{"compound": "alpha-cadmium indium selenide (CdIn2Se4)", "method": "r2SCAN+rVV10", "phonon entropy Sph(50 K) [J/(mol K)]": 52.5, "phonon entropy Sph(100 K) [J/(mol K)]": 121.8, "phonon entropy Sph(200 K) [J/(mol K)]": 222.6, "phonon entropy Sph(298 K) [J/(mol K)]": 287.7, "phonon entropy Sph(600 K) [J/(mol K)]": 407.4, "phonon entropy Sph(1000 K) [J/(mol K)]": 495.6}
{"compound": "PdNi15Sb4", "space_group": "No. 123", "method": "r2SCAN", "energy above the convex hull [meV per atom]": 64, "E_coh per atom [eV per atom]": 4.26, "total DOS at the Fermi energy [per eV per atom]": 0.69, "bare electronic specific heat coefficient γ [mJ/(mol K²)]": 32.6, "crystal density [g cm⁻³]": 9.87, "E_form (SOC) [eV per atom]": -0.056}
{"compound": "Co2SiGe2", "space_group": "P-3m1", "method": "PBEsol+DMFT", "Sommerfeld constant [mJ/(mol K²)]": 6.770}
{"compound": "HfTiCu3", "space_group": "P4mm", "method": "PBEsol+DMFT", "Sommerfeld constant [mJ/(mol K²)]": 9.170}
{"compound": "Rh4Sr3As4", "space_group": "No. 217", "method": "r2SCAN", "energy above the convex hull [meV per atom]": 80, "E_coh per atom [eV per atom]": 4.38, "total DOS at the Fermi energy [per eV per atom]": 0.84, "bare electronic specific heat coefficient γ [mJ/(mol K²)]": 21.7, "crystal density [g cm⁻³]": 7.03}
{"compound": "GaMg2AgSe4", "space_group": "No. 121", "method": "r2SCAN+rVV10", "phonon entropy Sph(50 K) [J/(mol K)]": 48.0, "phonon entropy Sph(100 K) [J/(mol K)]": 114.4, "phonon entropy Sph(200 K) [J/(mol K)]": 220.0, "phonon entropy Sph(298 K) [J/(mol K)]": 292.0, "phonon entropy Sph(600 K) [J/(mol K)]": 426.4, "phonon entropy Sph(1000 K) [J/(mol K)]": 527.2}
{"compound": "Al2CaBa2As4", "space_group": "No. 12", "method": "r2SCAN+rVV10", "isochoric molar heat capacity at 50 K [J/(mol K)]": 76.5, "isochoric molar heat capacity at 100 K [J/(mol K)]": 146.7, "isochoric molar heat capacity at 200 K [J/(mol K)]": 196.2, "isochoric molar heat capacity at 298 K [J/(mol K)]": 210.6, "isochoric molar heat capacity at 600 K [J/(mol K)]": 220.5, "isochoric molar heat capacity at 1000 K [J/(mol K)]": 223.2}
{"compound": "ZrNiPt", "space_group": "Cmcm", "method": "r2SCAN", "energy above the convex hull [meV per atom]": 61, "E_coh per atom [eV per atom]": 6.15, "total DOS at the Fermi energy [per eV per atom]": 0.66, "bare electronic specific heat coefficient γ [mJ/(mol K²)]": 4.68, "crystal density [g cm⁻³]": 12.19, "E_form (SOC) [eV per atom]": -0.809}
{"compound": "Y6C2PTe3", "space_group": "No. 12", "method": "r2SCAN", "energy above the convex hull [meV per atom]": 8, "E_coh per atom [eV per atom]": 5.50, "total DOS at the Fermi energy [per eV per atom]": 0.24, "bare electronic specific heat coefficient γ [mJ/(mol K²)]": 6.8, "crystal density [g cm⁻³]": 5.70, "E_form (SOC) [eV per atom]": -1.322}
{"compound": "InNi3Y3", "space_group": "No. 63", "method": "r2SCAN", "energy above the convex hull [meV per atom]": 53, "E_coh per atom [eV per atom]": 4.54, "total DOS at the Fermi energy [per eV per atom]": 0.74, "bare electronic specific heat coefficient γ [mJ/(mol K²)]": 12.25, "crystal density [g cm⁻³]": 6.61}
{"compound": "ZrMo3CN3", "space_group": "P3m1", "method": "PBEsol+DMFT", "Sommerfeld constant [mJ/(mol K²)]": 7.840}
{"compound": "Ni2NbTeSe2", "space_group": "No. 11", "method": "r2SCAN+rVV10", "energy above the convex hull [meV per atom]": 46, "E_coh per atom [eV per atom]": 4.63, "total DOS at the Fermi energy [per eV per atom]": 0.58, "bare electronic specific heat coefficient γ [mJ/(mol K²)]": 8.22, "crystal density [g cm⁻³]": 6.82, "E_form (SOC) [eV per atom]": -0.546}
{"compound": "a-Se0.47S0.24Ge0.23Sb0.06", "method": "r2SCAN+rVV10", "remark": "a learned potential made the glass", "vibrational entropy (300 K) [k_B per atom]": 4.56, "zero-point energy per atom [meV per atom]": 32.2}
{"compound": "BaMg2In2N4", "space_group": "P4/m", "method": "PET-MAD, harmonic, on a structure that the potential relaxed and DFT didn't", "MLIP ratio of the top to the bottom of the first phonon gap (1 if gapless)": 1.16, "zero-point vibrational energy (ZPVE) from a machine-learning interatomic potential [meV per atom]": 57.1, "vibrational entropy at 298 K from a machine-learning potential [J/(mol K)]": 209.7}
{"compound": "GaPt2TiCa", "space_group": "No. 119", "method": "PBEsol+DMFT", "Sommerfeld constant [mJ/(mol K²)]": 11.935}
{"compound": "copper niobate (CuNb2O6)", "space_group": "No. 2", "method": "r2SCAN", "isochoric molar heat capacity at 50 K [J/(mol K)]": 23.4, "isochoric molar heat capacity at 100 K [J/(mol K)]": 68.4, "isochoric molar heat capacity at 200 K [J/(mol K)]": 133.2, "isochoric molar heat capacity at 298 K [J/(mol K)]": 168.3, "isochoric molar heat capacity at 600 K [J/(mol K)]": 206.1, "isochoric molar heat capacity at 1000 K [J/(mol K)]": 216.9}
{"compound": "Ni4Pu", "space_group": "No. 12", "method": "r2SCAN", "energy above the convex hull [meV per atom]": 1, "E_coh per atom [eV per atom]": 4.61, "total DOS at the Fermi energy [per eV per atom]": 0.97, "bare electronic specific heat coefficient γ [mJ/(mol K²)]": 11.40, "crystal density [g cm⁻³]": 11.74, "E_form (SOC) [eV per atom]": -0.265, "lab value": "density 11.3 g/cm³ (Ni4Pu type, monoclinic, X-ray)"}
{"compound": "YSi2NbO8", "space_group": "No. 119", "method": "PET-OMAD-S (machine-learned potential)", "lowest optical-branch frequency at the BZ center (negative for an imaginary mode) [cm⁻¹]": 115.9, "mean linear expansion coefficient α at 300 K [ppm/°C]": 2.771, "Grüneisen coefficient at a temperature of 300 K": 0.641, "isobaric heat capacity at 300 K [J/(mol K)]": 204.4, "third-law entropy at 298.15 K [J/(mol K)]": 178.6}
{"compound": "Hf2TiCrN4", "space_group": "Imma", "method": "PBEsol+DMFT", "Sommerfeld constant [mJ/(mol K²)]": 26.048}
{"compound": "La2ZnGe3", "space_group": "Fmmm", "method": "r2SCAN", "energy above the convex hull [meV per atom]": 20, "E_coh per atom [eV per atom]": 4.27, "total DOS at the Fermi energy [per eV per atom]": 0.38, "bare electronic specific heat coefficient γ [mJ/(mol K²)]": 5.34, "crystal density [g cm⁻³]": 6.71}
{"compound": "CaAu2Al2", "space_group": "I4/mmm", "method": "r2SCAN", "energy above the convex hull [meV per atom]": 0.0, "E_coh per atom [eV per atom]": 3.91, "total DOS at the Fermi energy [per eV per atom]": 0.46, "bare electronic specific heat coefficient γ [mJ/(mol K²)]": 5.45, "crystal density [g cm⁻³]": 8.00, "E_form (SOC) [eV per atom]": -0.721}
{"compound": "Zr2RuSi2", "space_group": "Immm", "system": "+0.5% uniaxial strain along [001]", "method": "PBEsol+DMFT", "Sommerfeld constant [mJ/(mol K²)]": 6.870}
{"compound": "ZnCoFe", "space_group": "No. 107", "method": "r2SCAN", "energy above the convex hull [meV per atom]": 118, "E_coh per atom [eV per atom]": 3.66, "total DOS at the Fermi energy [per eV per atom]": 0.72, "bare electronic specific heat coefficient γ [mJ/(mol K²)]": 5.07, "crystal density [g cm⁻³]": 8.25}
{"compound": "L12 Pt3V", "system": "+1% equibiaxial strain in (001)", "method": "PBEsol+DMFT", "Sommerfeld constant [mJ/(mol K²)]": 41.64}